Simulation summary

Compound	Symmetry	Method	Result
Sc6MnSb2	P-62m	r²SCAN	resistivity times mean free path along worst axis 59.7 ×10⁻¹⁶ Ω m²; spin polarisation of current 9 %
Pd3W	Pmmn, No. 59	r²SCAN	resistivity times mean free path along worst axis 31.1 ×10⁻¹⁶ Ω m²